First-principles data

Compound & Space group & Theory & Remark & Result \\
\hline
Nb₉Sn₄C₆ & R3̄m, #166 & r2SCAN meta-GGA & - & cell volume V (hexagonal axes, 57 atoms) 840.8 Å³; volume per atom 14.75 Å³ \\
MoCoP & P6̄2m, #189 & GGA-PBEsol & - & cell volume V (Z = 3) 106.4 Å³; volume per atom 11.82 Å³ \\
Pd₃CuS & Cc, #9 & r2SCAN meta-GGA & - & cell volume V (20 atoms) 287.4 Å³ \\
Si₂SSe₃ & Cm, #8 & PET-OMAD-S+D3(BJ) (machine-learned potential) & doubtful: it relaxed to a cell whose proportions differ from the given one's by over 8% & cell volume V 290.0 Å³; number of formula units Z 2 \\
ZrNbV₄ & F4̄3m, #216 & HSE06 hybrid DFT & - & cell volume V 370.8 Å³; number of formula units Z 4 \\
Sc₂GeO₄ & R3̄m, #166 & PET-MAD-S 1.6 (machine-learned potential) & - & cell volume V (hexagonal axes, Z = 3) 270.8 Å³; volume per atom 12.89 Å³ \\
PbCdS2 & P3m1 & PBE+U & - & cell volume V (Z = 1) 123.0 Å³ \\
MnCu2Ga & P4/mmm & SevenNet-0 (machine-learned potential) & not the ground state & cell volume V 52.06 Å³; number of atoms in the cell 4 \\
VNi₂ & C2/m, #12 & GGA-PBEsol & - & cell volume V 65.94 Å³; number of formula units Z 2 \\
LuCr2Si2 & I4/mmm & HSEsol & - & cell volume V (Z = 2) 164.1 Å³ \\
Mg₃Ni₂PdIn₃ & P6̄2m, #189 & r2SCAN meta-GGA & - & cell volume V 155.2 Å³; number of atoms in the cell 9 \\
Pb₂SnTiO₆ & P4mm, #99 & LAK & - & cell volume V 135.5 Å³; number of formula units Z 1; volume per atom 13.55 Å³ \\
Mg₃ZnSe₄ & P4̄3m, #215 & GGA-PBE & - & cell volume V (8 atoms) 208.5 Å³; volume per atom 26.06 Å³ \\
Sn₃S₂Se₄ & Cm, #8 & PBE+D3(BJ) & - & cell volume V 442.4 Å³; number of formula units Z 2 \\
Al4GeS4 & Pa-3 & r2SCAN meta-GGA & - & cell volume V (72 atoms) 1531 Å³ \\
Pd₂CuSn & Fmmm, #69 & optB88-vdW & - & cell volume V 252.2 Å³; number of atoms in the cell 16 \\
C16H16Se4 & P21/c & r2SCAN+rVV10 & - & cell volume V 810.7 Å³; number of atoms in the cell 72 \\
SnCSi₆ & P4̄2m, #111 & PET-OMAD-S (machine-learned potential) & - & cell volume V 148.1 Å³; number of formula units Z 1 \\
V₂MoTe₅Se & Cm, #8 & r2SCAN+rVV10 & - & cell volume V (18 atoms) 451.3 Å³ \\
Cs₂SrMnBr₆ & P3̄m1, #164 & GGA-PBEsol & - & cell volume V (Z = 1) 367.1 Å³ \\
Ta₂CoNi₅Al₄ & I4/mmm, #139 & GGA-PBEsol & - & cell volume V 295.7 Å³; number of atoms in the cell 24; volume per atom 12.32 Å³ \\
aurivilliusite (Hg₂OI) & - & r2SCAN meta-GGA & - & cell volume V 835.8 Å³; number of formula units Z 8; volume per atom 26.12 Å³ \\
In₂AsP & P4̄m2, #115 & MACE-MPA-0 (machine-learned potential) & - & cell volume V (4 atoms) 112.3 Å³ \\
Mo2Al2C & P63/mmc & r2SCAN meta-GGA & - & cell volume V (10 atoms) 145.2 Å³; volume per atom 14.52 Å³ \\
Cs₃CuBi₂ & C2/m, #12 & r2SCAN meta-GGA & - & cell volume V (12 atoms) 566.6 Å³ \\
KPdO6Br & P312 & GGA-PBEsol & - & cell volume V 130.1 Å³; number of atoms in the cell 9; volume per atom 14.46 Å³ \\
ZrSeS & P3m1, #156 & r2SCAN+rVV10 & - & cell volume V 72.78 Å³; number of atoms in the cell 3 \\
Ta3Te2 & I4/mmm & vdW-DF3-opt2 & - & cell volume V 222.4 Å³; number of atoms in the cell 10 \\
NaCoCrO4 & Pmmn & PBE+U & - & cell volume V (Z = 4) 321.2 Å³; volume per atom 11.47 Å³ \\
B2 ScAg & Pm3̄m, #221 & PW91 & - & cell volume V (2 atoms) 40.38 Å³ \\
LuScAl2O6 & Ibca & r2SCAN meta-GGA & - & cell volume V (Z = 16) 1723 Å³ \\
LiNi₂Al & I4/mmm, #139 & r2SCAN meta-GGA & - & cell volume V 88.88 Å³; number of formula units Z 2 \\